Simulation summary

## Ca₄In₂Al (R3̄m)
r2SCAN meta-GGA results
CIE L*: 82
CIELAB a*: -2
color parameter b*: 4
CIE 1976 a,b chroma: 5

## ScPdAs (Pnma)
r2SCAN meta-GGA results
CIE L*: 77
CIELAB a*: 1
color parameter b*: 3
CIE 1976 a,b chroma: 3

## Mg₂ZnAl (Pmmm)
r2SCAN meta-GGA results
CIE L*: 93
CIELAB a*: -1
color parameter b*: -1
CIE 1976 a,b chroma: 1

## La₃CO₂ (Immm)
r2SCAN meta-GGA results
CIE L*: 54
CIELAB a*: 1
color parameter b*: 9
CIE 1976 a,b chroma: 9

## Ti2TaS6 (P-31m)
r2SCAN+rVV10 results
CIE L*: 70
CIELAB a*: -6
color parameter b*: 16
CIE 1976 a,b chroma: 17

## Rh₂ZrGa (Fm3̄m)
r2SCAN meta-GGA results
CIE L*: 70
CIELAB a*: 11
color parameter b*: -5
CIE 1976 a,b chroma: 12

## Ca₂AgZnN (P2₁/m)
r2SCAN meta-GGA results
CIE L*: 74
CIELAB a*: -2
color parameter b*: 7
CIE 1976 a,b chroma: 7

## La₃Rh₂PdSn₃ (P6̄2m)
r2SCAN meta-GGA results
CIE L*: 77
CIELAB a*: 2
color parameter b*: 2
CIE 1976 a,b chroma: 3

## Pt₃Cu₄ (Imm2)
r2SCAN meta-GGA results
CIE L*: 84
CIELAB a*: 1
color parameter b*: 5
CIE 1976 a,b chroma: 5

## AuGe (P63/mmc)
r2SCAN meta-GGA results
CIE L*: 91
CIELAB a*: -2
color parameter b*: 5
CIE 1976 a,b chroma: 6

## CsCl-type HoAu
r2SCAN meta-GGA results
CIE L*: 72
CIELAB a*: 10
color parameter b*: 12
CIE 1976 a,b chroma: 16

## NdCrGe3 (P63/mmc)
r2SCAN meta-GGA results
CIE L*: 79
CIELAB a*: -2
color parameter b*: 1
CIE 1976 a,b chroma: 2

## Cu2RhSe2S (C2/m)
r2SCAN meta-GGA results
CIE L*: 73
CIELAB a*: -3
color parameter b*: 6
CIE 1976 a,b chroma: 6

## Pt₃Zn (Cmmm)
r2SCAN meta-GGA results
CIE L*: 84
CIELAB a*: 2
color parameter b*: 5
CIE 1976 a,b chroma: 6

## Y₃Rh₂Au (P4/mmm)
r2SCAN meta-GGA results
CIE L*: 73
CIELAB a*: 8
color parameter b*: 13
CIE 1976 a,b chroma: 15

## ScTe (scandium monotelluride) (P6̄m2)
r2SCAN+rVV10 results
CIE L*: 66
CIELAB a*: -2
color parameter b*: -1
CIE 1976 a,b chroma: 2

## Y₈Ga₃Te₄S (R3̄m)
r2SCAN+rVV10 results
CIE L*: 63
CIELAB a*: 4
color parameter b*: -2
CIE 1976 a,b chroma: 4

## YCu₁₂ (I4/mmm)
r2SCAN meta-GGA results
CIE L*: 82
CIELAB a*: 3
color parameter b*: 4
CIE 1976 a,b chroma: 5

## L21 Fe₂VSi
r2SCAN meta-GGA results
CIE L*: 80
CIELAB a*: 0.00
color parameter b*: -4
CIE 1976 a,b chroma: 4

## Sr₂Zn₄In₃Ga (P4̄m2)
r2SCAN meta-GGA results
CIE L*: 80
CIELAB a*: 1
color parameter b*: 2
CIE 1976 a,b chroma: 3

## Sr₂Pd₉Sn₄ (P3̄m1)
r2SCAN meta-GGA results
CIE L*: 78
CIELAB a*: 4
color parameter b*: 10
CIE 1976 a,b chroma: 11

## La₃Sn₂Ge₂ (Immm)
r2SCAN meta-GGA results
CIE L*: 72
CIELAB a*: -1
color parameter b*: -4
CIE 1976 a,b chroma: 4

## AsP (C2/m)
r2SCAN+rVV10 results
CIE L*: 65
CIELAB a*: 1
color parameter b*: -2
CIE 1976 a,b chroma: 2

## Nb₃AuSn (P2₁/m)
r2SCAN meta-GGA results
CIE L*: 79
CIELAB a*: 1
color parameter b*: 2
CIE 1976 a,b chroma: 2